lanthanum gold zinc germanide (La<sub>3</sub>Au<sub>2</sub>Zn<sub>2</sub>Ge<sub>4</sub>) (Immm, #71); DFT (r2SCAN); principal EFG component V<sub>zz</sub> at the Zn site -3.19 ×10²¹ V/m²; Zn-site field-gradient asymmetry parameter 0.23; modulus of the zinc nuclear quadrupole coupling e²Qq/h 9.41 MHz; highest-frequency Zn NQR line 2.79 MHz
Na2BaCeF8 (I-4m2); DFT (r2SCAN); principal EFG component V<sub>zz</sub> at the F site 3.95 ×10²¹ V/m²; F-site field-gradient asymmetry parameter 0.20
FrCoAlF6 (Imma); r2SCAN+U; principal EFG component V<sub>zz</sub> at the Al site 1.42 ×10²¹ V/m²; Al-site field-gradient asymmetry parameter 0.08; modulus of the aluminum nuclear quadrupole coupling e²Qq/h 5.04 MHz; highest-frequency Al NQR line 1.51 MHz
La<sub>2</sub>Ni<sub>2</sub>Pt<sub>5</sub>In intermetallic (P4/mbm, #127); DFT (r2SCAN); principal EFG component V<sub>zz</sub> at the Ni site -3.54 ×10²¹ V/m²; Ni-site field-gradient asymmetry parameter 0.89
LiCuV4O12 (C2); DFT (r2SCAN); principal EFG component V<sub>zz</sub> at the Li site 0.128 ×10²¹ V/m²; Li-site field-gradient asymmetry parameter 0.48; modulus of the lithium nuclear quadrupole coupling e²Qq/h 0.124 MHz; highest-frequency Li NQR line 0.064 MHz; principal EFG component V<sub>zz</sub> at the Cu site 0.41 ×10²¹ V/m²; Cu-site field-gradient asymmetry parameter 0.51
PuSbSe (P4/nmm, #129); r2SCAN+rVV10; principal EFG component V<sub>zz</sub> at the Sb site -38.9 ×10²¹ V/m²; Sb-site field-gradient asymmetry parameter 0.04; modulus of the antimony nuclear quadrupole coupling e²Qq/h 511 MHz; highest-frequency Sb NQR line 153 MHz; principal EFG component V<sub>zz</sub> at the Se site -4.53 ×10²¹ V/m²; Se-site field-gradient asymmetry parameter 0.22
cesium silver technetium chloride (CsAgTcCl<sub>6</sub>) (P-31c, #163); r2SCAN+rVV10; principal EFG component V<sub>zz</sub> at the Cs site -5.95 ×10²¹ V/m²; Cs-site field-gradient asymmetry parameter 0.00; modulus of the cesium nuclear quadrupole coupling e²Qq/h 0.494 MHz; highest-frequency Cs NQR line 0.106 MHz; principal EFG component V<sub>zz</sub> at the Ag site 2.62 ×10²¹ V/m²; Ag-site field-gradient asymmetry parameter 0.00
alpha-copper(II) orthovanadate (P-1, #2); DFT (r2SCAN); principal EFG component V<sub>zz</sub> at the V site -2.02 ×10²¹ V/m²; V-site field-gradient asymmetry parameter 0.31; modulus of the vanadium nuclear quadrupole coupling e²Qq/h 2.54 MHz; highest-frequency V NQR line 0.538 MHz
ZrSCl<sub>3</sub> (P2/c, #13); r2SCAN+rVV10; principal EFG component V<sub>zz</sub> at the Zr site 2.31 ×10²¹ V/m²; Zr-site field-gradient asymmetry parameter 0.38; modulus of the zirconium nuclear quadrupole coupling e²Qq/h 9.83 MHz; highest-frequency Zr NQR line 2.87 MHz; principal EFG component V<sub>zz</sub> at the S site 20.8 ×10²¹ V/m²; S-site field-gradient asymmetry parameter 0.09
La<sub>14</sub>YMg intermetallic (Amm2, #38); DFT (r2SCAN); principal EFG component V<sub>zz</sub> at the Y site -4.77 ×10²¹ V/m²; principal EFG component V<sub>zz</sub> at the Mg site 0.20 ×10²¹ V/m²; modulus of the magnesium nuclear quadrupole coupling e²Qq/h 0.986 MHz; highest-frequency Mg NQR line 0.296 MHz
palladium aluminum telluride (Pd<sub>5</sub>AlTe) (P4/mmm, #123); DFT (r2SCAN); principal EFG component V<sub>zz</sub> at the Al site -0.49 ×10²¹ V/m²; Al-site field-gradient asymmetry parameter 0.00; modulus of the aluminum nuclear quadrupole coupling e²Qq/h 1.75 MHz; highest-frequency Al NQR line 0.524 MHz; principal EFG component V<sub>zz</sub> at the Te site 5.45 ×10²¹ V/m²; Te-site field-gradient asymmetry parameter 0.00
C<sub>12</sub>H<sub>14</sub>CoN<sub>4</sub>O<sub>6</sub>S<sub>2</sub> (P2<sub>1</sub>/c, #14); r2SCAN+rVV10; principal EFG component V<sub>zz</sub> at the Co site -15.9 ×10²¹ V/m²; Co-site field-gradient asymmetry parameter 0.25; modulus of the cobalt nuclear quadrupole coupling e²Qq/h 162 MHz; highest-frequency Co NQR line 34.5 MHz; principal EFG component V<sub>zz</sub> at the S site 21.6 ×10²¹ V/m²; S-site field-gradient asymmetry parameter 0.15
LaCuAl intermetallic (P-62m, #189); DFT (r2SCAN); principal EFG component V<sub>zz</sub> at the La site 10.4 ×10²¹ V/m²; La-site field-gradient asymmetry parameter 0.40; modulus of the lanthanum nuclear quadrupole coupling e²Qq/h 51.6 MHz; highest-frequency La NQR line 10.9 MHz; principal EFG component V<sub>zz</sub> at the Al site 0.61 ×10²¹ V/m²; Al-site field-gradient asymmetry parameter 0.47
strontium calcium germanide (SrCa<sub>2</sub>Ge<sub>6</sub>) (P6/mmm, #191); DFT (r2SCAN); principal EFG component V<sub>zz</sub> at the Sr site 0.61 ×10²¹ V/m²; Sr-site field-gradient asymmetry parameter 0.00; modulus of the strontium nuclear quadrupole coupling e²Qq/h 4.48 MHz; highest-frequency Sr NQR line 0.746 MHz; principal EFG component V<sub>zz</sub> at the Ca site -0.26 ×10²¹ V/m²; Ca-site field-gradient asymmetry parameter 0.00
Ag<sub>3</sub>Au<sub>8</sub>In<sub>2</sub> intermetallic (Cmmm, #65); DFT (r2SCAN); principal EFG component V<sub>zz</sub> at the In site -13.4 ×10²¹ V/m²; In-site field-gradient asymmetry parameter 0.25; modulus of the indium nuclear quadrupole coupling e²Qq/h 249 MHz; highest-frequency In NQR line 41.4 MHz
Cu2MnGaTe4 (No. 121); r2SCAN+rVV10; principal EFG component V<sub>zz</sub> at the Te site 22.2 ×10²¹ V/m²; Te-site field-gradient asymmetry parameter 0.06
MgIn<sub>2</sub>Ga<sub>6</sub> intermetallic (P6/mmm, #191); DFT (r2SCAN); principal EFG component V<sub>zz</sub> at the Mg site 0.23 ×10²¹ V/m²; Mg-site field-gradient asymmetry parameter 0.00; modulus of the magnesium nuclear quadrupole coupling e²Qq/h 1.13 MHz; highest-frequency Mg NQR line 0.338 MHz; principal EFG component V<sub>zz</sub> at the In site 1.44 ×10²¹ V/m²; In-site field-gradient asymmetry parameter 0.00
Cu<sub>3</sub>Au intermetallic (P6<sub>3</sub>/mmc, #194); DFT (r2SCAN); principal EFG component V<sub>zz</sub> at the Cu site 0.81 ×10²¹ V/m²; Cu-site field-gradient asymmetry parameter 0.43; modulus of the copper nuclear quadrupole coupling e²Qq/h 4.29 MHz; highest-frequency Cu NQR line 2.21 MHz
terbium copper arsenide (TbCuAs<sub>2</sub>) (P4/nmm, #129); DFT (r2SCAN); principal EFG component V<sub>zz</sub> at the Cu site 0.95 ×10²¹ V/m²; Cu-site field-gradient asymmetry parameter 0.00; modulus of the copper nuclear quadrupole coupling e²Qq/h 5.05 MHz; highest-frequency Cu NQR line 2.53 MHz
Zr4AsTe5 (C2/m); r2SCAN+rVV10; principal EFG component V<sub>zz</sub> at the As site -1.63 ×10²¹ V/m²; As-site field-gradient asymmetry parameter 0.68; modulus of the arsenic nuclear quadrupole coupling e²Qq/h 12.2 MHz; highest-frequency As NQR line 6.56 MHz
dicobalt diphosphate (Co<sub>2</sub>P<sub>2</sub>O<sub>7</sub>) (P-1, #2); r2SCAN+U; principal EFG component V<sub>zz</sub> at the Co site 9.24 ×10²¹ V/m²; Co-site field-gradient asymmetry parameter 0.53; modulus of the cobalt nuclear quadrupole coupling e²Qq/h 93.8 MHz; highest-frequency Co NQR line 19.5 MHz; principal EFG component V<sub>zz</sub> at the P site 6.59 ×10²¹ V/m²; P-site field-gradient asymmetry parameter 0.06
Hf2ZrPt2 (P4/mbm); DFT (r2SCAN); principal EFG component V<sub>zz</sub> at the Zr site 9.26 ×10²¹ V/m²; Zr-site field-gradient asymmetry parameter 0.00
Sm2O2Se (P-3m1); DFT (r2SCAN); principal EFG component V<sub>zz</sub> at the O site -1.70 ×10²¹ V/m²; O-site field-gradient asymmetry parameter 0.00; modulus of the oxygen nuclear quadrupole coupling e²Qq/h 1.05 MHz; highest-frequency O NQR line 0.315 MHz; principal EFG component V<sub>zz</sub> at the Se site 5.23 ×10²¹ V/m²; Se-site field-gradient asymmetry parameter 0.00
zirconium gallium oxide (Zr<sub>3</sub>GaO) (Cmcm, #63); DFT (r2SCAN); principal EFG component V<sub>zz</sub> at the Ga site 4.48 ×10²¹ V/m²; Ga-site field-gradient asymmetry parameter 0.90; modulus of the gallium nuclear quadrupole coupling e²Qq/h 18.5 MHz; highest-frequency Ga NQR line 10.4 MHz; principal EFG component V<sub>zz</sub> at the O site 1.78 ×10²¹ V/m²; O-site field-gradient asymmetry parameter 0.31